According to PBE, orthorhombic B₆CrScTi (Pmma) has a volume of the conventional unit cell (18 atoms) of 159.1 Å³. According to rev-vdW-DF2, trigonal MoSnTe₄ (P3m1) has a cell volume V (6 atoms) of 169.6 Å³. According to r2SCAN, tetragonal As₂Ga₂InSb (I4̄m2) has a unit cell volume (Z = 2) of 320.0 Å³. According to r2SCAN, α-IrV has a conventional cell volume (8 atoms) of 108.7 Å³. At the r2SCAN level, hexagonal Cu₃La₃Ni₂ (P6̄2m) shows a volume of the conventional unit cell (8 atoms) of 174.4 Å³. According to r2SCAN+rVV10, monoclinic BaLiPb₁₁ (C2/m) has a unit cell volume (Z = 2) of 809.1 Å³ and a volume per atom of 31.12 Å³. At the r2SCAN level, triclinic O₇SSrTa (P1) shows a unit cell volume of 1086 Å³ and a number of atoms in the cell of 80. According to SOGGA, MnCoNi10 (C2/m) has a cell volume V of 250.5 Å³ and a number of formula units Z of 2. At the GAM level, tetragonal Ag₄Te₄Ti (I4̄2m) shows a unit cell volume (18 atoms) of 595.6 Å³. At the r2SCAN level, BaSrZr2O6 (P4/mmm) shows a unit-cell volume of 145.9 Å³ and a number of atoms in the cell of 10. At the PBEsol level, Sn2HfGeP4 (Cm) shows a volume of the unit cell (Z = 2) of 405.0 Å³ and a volume per atom of 25.31 Å³. At the r2SCAN+rVV10 level, BaAlGeH (P3m1) shows a unit cell volume of 84.92 Å³ and a number of formula units Z of 1. According to LDA, 1T-HfSe₂ (P3̄m1) has a cell volume V (3 atoms) of 68.93 Å³. At the HSE06 level, orthorhombic Al₃In₃Rb₄ (Imm2) shows a unit-cell volume of 711.6 Å³ and a number of atoms in the cell of 20. According to vdW-DF-cx, SrNiCu2 (R3m) has a unit cell volume (hexagonal axes) of 223.9 Å³ and a number of formula units Z of 3. At the MACE-MPA-0+D3(BJ) (machine-learned potential) level, ZrGeO4 (P4/nbm) shows a cell volume of 126.9 Å³ and a number of formula units Z of 2. According to r2SCAN+rVV10, orthorhombic BiNbO₆Pb₂ (Pmm2) has a cell volume V (10 atoms) of 165.6 Å³ and a volume per atom of 16.56 Å³. At the r2SCAN level, tetragonal Cu₃FePt₄ (P4/mmm) shows a unit cell volume of 108.6 Å³ and a number of atoms in the cell of 8. At the LDA level, trigonal Ge₅Si₃ (P3m1) shows a cell volume of 167.0 Å³ and a number of atoms in the cell of 8. At the r2SCAN level, hexagonal C₂GaTaTi₂ (P6₃/mmc) shows a conventional cell volume of 153.7 Å³ and a number of formula units Z of 2. According to RPBE, orthorhombic AlGaInN₃ (Imm2) has a volume of the conventional unit cell of 129.8 Å³ and a number of atoms in the cell of 12. At the HSE06 level, ZnHfO3 (R-3) shows a volume of the conventional unit cell (hexagonal axes) of 346.4 Å³, a number of formula units Z of 6 and a volume per atom of 11.55 Å³. According to HSE06, orthorhombic GaNiZn (Amm2) has a unit cell volume of 179.9 Å³, a number of formula units Z of 4 and a volume per atom of 15.00 Å³. At the r2SCAN level, Ga3AlP2Sb2 (P3m1) shows a volume of the conventional unit cell of 196.4 Å³ and a number of atoms in the cell of 8.